First-principles data

compound & space group & system & theory & remark & result \\
\hline
CaSi2O5 & P-1 & interstitial H, in the growth that favours it most & r²SCAN with HSE06 band edges & - & formation energy with Fermi level at valence band top (charge +1) -1.90 eV; formation energy with Fermi level at valence band top (charge -1) 7.04 eV \\
intermetallic Sr2Sn & Pnma, no. 62 & yttrium dopant on a strontium site (YSr), growth environment most conducive to this defect, lattice site 4c (0.15, 0.25, 0.57) & r²SCAN with HSE06 band edges & - & formation energy with Fermi level at valence band top (charge +1) -0.26 eV; formation energy with Fermi level at valence band top (charge 0) 0.32 eV \\
PtS & P42/mmc & Ni on Pt's site, in the growth that favours it most & r²SCAN with HSE06 band edges & further charges may be stable & formation energy with Fermi level at valence band top (charge 0) 0.16 eV \\
Cs4Mg3H10 (cesium magnesium hydride) & Cmce, no. 64 & potassium dopant on a cesium site (KCs), Wyckoff position 8f (0, 0.05, 0.36), chemical potentials set by the host's decomposition products & r²SCAN with HSE06 band edges & - & formation energy with Fermi level at valence band top (charge +2) -2.33 eV; formation energy with Fermi level at valence band top (charge 0) 0.17 eV; formation energy with Fermi level at valence band top (charge -1) 4.71 eV \\
β-Li3PO4 & Pmn21 & Mn on Li's site, site 4b at 0.25 0.33 0.5, in the growth that favours it most & r²SCAN with HSE06 band edges & further charges may be stable & formation energy with Fermi level at valence band top (charge -3) 24.93 eV \\
Rb2Te3 (rubidium telluride) & Pnma, no. 62 & selenium dopant on a tellurium site (SeTe), growth environment most conducive to this defect, lattice site 4c (0.01, 0.25, 0.7) & r²SCAN+rVV10 with HSE06 band edges & - & formation energy with Fermi level at valence band top (charge 0) 0.10 eV; formation energy with Fermi level at valence band top (charge -1) 1.66 eV; formation energy with Fermi level at valence band top (charge -2) 2.65 eV \\
ordered AlSb0.75As0.25 & P-43m, no. 215 & native antimony interstitial (Sb(i)), at the allowed chemical potentials that minimize its formation energy & r²SCAN+rVV10 with HSE06 band edges & further charges may be stable & formation energy with Fermi level at valence band top (charge +3) 1.66 eV; formation energy with Fermi level at valence band top (charge +2) 2.28 eV; formation energy with Fermi level at valence band top (charge 0) 3.52 eV \\
Rb2PdF6 (rubidium palladium fluoride) & Fm-3m, no. 225 & fluorine-site vacancy (VF), at the allowed chemical potentials that minimize its formation energy & r²SCAN with HSE06 band edges & - & formation energy with Fermi level at valence band top (charge 0) 0.71 eV; formation energy with Fermi level at valence band top (charge -1) 5.04 eV \\
WMoS4 & P-3m1 & interstitial H, in the growth that favours it most & r²SCAN+rVV10 with HSE06 band edges & - & formation energy with Fermi level at valence band top (charge +1) 1.40 eV; formation energy with Fermi level at valence band top (charge -1) 3.31 eV \\
NbO2 & P21/c & N on O's site, site 4e at 0.12 0.73 0.4, in the growth that favours it most & r²SCAN with HSE06 band edges & further charges may be stable & formation energy with Fermi level at valence band top (charge -1) 1.64 eV \\
Mg3As2 & Ia-3 & O on As's site, site 24d at 0.27 0 0.25, in the growth that favours it most & r²SCAN with HSE06 band edges & - & formation energy with Fermi level at valence band top (charge +1) 0.97 eV; formation energy with Fermi level at valence band top (charge 0) 2.56 eV; formation energy with Fermi level at valence band top (charge -1) 4.37 eV \\
WO3 (tungstia) & P-421m, no. 113 & hydrogen interstitial (H(i)), at the allowed chemical potentials that minimize its formation energy & r²SCAN with HSE06 band edges & The perfect crystal gains by a distortion that a defect or a carrier set off in another calculation, so it is probably unstable at 0 K, and these numbers are for the undistorted form & formation energy with Fermi level at valence band top (charge +1) -2.28 eV; formation energy with Fermi level at valence band top (charge 0) 0.19 eV \\
Ba2CaWO6 (barium calcium tungsten oxide) & I4/m, no. 87 & hydrogen interstitial (H(i)), at the allowed chemical potentials that minimize its formation energy & r²SCAN with HSE06 band edges & further charges may be stable & formation energy with Fermi level at valence band top (charge +1) -1.78 eV; formation energy with Fermi level at valence band top (charge 0) 1.95 eV; formation energy with Fermi level at valence band top (charge -1) 6.42 eV \\
beta-YPS & C2/m, no. 12 & chlorine dopant on an oxygen site (ClO), growth environment most conducive to this defect, lattice site 2c (0, 0, 0.5) & r²SCAN with HSE06 band edges & further charges may be stable & formation energy with Fermi level at valence band top (charge +1) -2.17 eV; formation energy with Fermi level at valence band top (charge -1) 9.46 eV \\
Ca3Cu2Zn2As4 (calcium copper zinc arsenide) & P-3m1, no. 164 & copper on the zinc site (CuZn), at the allowed chemical potentials that minimize its formation energy & r²SCAN with HSE06 band edges & Its formation energy is below zero at every Fermi level, so either the crystal takes up this defect in bulk, or a competing phase that would limit it isn't listed & formation energy with Fermi level at valence band top (charge 0) -0.26 eV; formation energy with Fermi level at valence band top (charge -1) -0.25 eV \\
ZrO2 (zirconium(IV) oxide) & P42/nmc, no. 137 & titanium interstitial (Ti(i)), at the allowed chemical potentials that minimize its formation energy & r²SCAN with HSE06 band edges & further charges may be stable & formation energy with Fermi level at valence band top (charge +4) -12.45 eV; formation energy with Fermi level at valence band top (charge +3) -8.96 eV; formation energy with Fermi level at valence band top (charge +2) -5.64 eV \\
Cs3AsS4 & Pnma & interstitial S, in the growth that favours it most & r²SCAN+rVV10 with HSE06 band edges & - & formation energy with Fermi level at valence band top (charge +2) -0.75 eV; formation energy with Fermi level at valence band top (charge +1) -0.37 eV; formation energy with Fermi level at valence band top (charge 0) 0.25 eV; formation energy with Fermi level at valence band top (charge -1) 3.33 eV; formation energy with Fermi level at valence band top (charge -2) 6.47 eV \\
scheelite lutetium orthoniobate & - & magnesium dopant on a lutetium site (MgLu), at the allowed chemical potentials that minimize its formation energy & r²SCAN with HSE06 band edges & - & formation energy with Fermi level at valence band top (charge -1) 3.21 eV \\
Al4C2SeS & I-4 & N on Se's site, in the growth that favours it most & r²SCAN with HSE06 band edges & further charges may be stable & formation energy with Fermi level at valence band top (charge 0) 3.28 eV; formation energy with Fermi level at valence band top (charge -1) 3.70 eV \\
K2GeAs2 & Ibam, no. 72 & carbon dopant on an arsenic site (CAs), at the allowed chemical potentials that minimize its formation energy & r²SCAN+rVV10 with HSE06 band edges & - & formation energy with Fermi level at valence band top (charge +2) 3.24 eV; formation energy with Fermi level at valence band top (charge +1) 3.25 eV; formation energy with Fermi level at valence band top (charge 0) 3.06 eV; formation energy with Fermi level at valence band top (charge -1) 3.92 eV \\
C2H10N2O6P2Zn2 & P21/c, no. 14 & fluorine dopant on an oxygen site (FO), Wyckoff 4e, x = 0.43, y = 0.73, z = 0.2, equilibrated with the competing phases the compound would decompose into & r²SCAN+rVV10 with HSE06 band edges & - & formation energy with Fermi level at valence band top (charge +1) -1.74 eV; formation energy with Fermi level at valence band top (charge 0) 2.52 eV; formation energy with Fermi level at valence band top (charge -1) 6.37 eV \\
Ca3SbBO3 & P63/mmc, no. 194 & beryllium dopant on a boron site (BeB), at the allowed chemical potentials that minimize its formation energy & r²SCAN with HSE06 band edges & further charges may be stable & formation energy with Fermi level at valence band top (charge 0) 1.44 eV; formation energy with Fermi level at valence band top (charge -1) 1.91 eV \\
AlCuGeS4 & I-4, no. 82 & copper on the aluminum site (CuAl), at the allowed chemical potentials that minimize its formation energy & r²SCAN with HSE06 band edges & - & formation energy with Fermi level at valence band top (charge -2) 3.88 eV; formation energy with Fermi level at valence band top (charge -3) 7.12 eV; formation energy with Fermi level at valence band top (charge -4) 10.21 eV \\
Na2PtH6 (sodium platinum hydride) & Fm-3m, no. 225 & strontium dopant on a sodium site (SrNa), atomic chemical potentials pinned by the products of host decomposition & r²SCAN with HSE06 band edges & - & formation energy with Fermi level at valence band top (charge +1) -3.40 eV; formation energy with Fermi level at valence band top (charge 0) 1.07 eV \\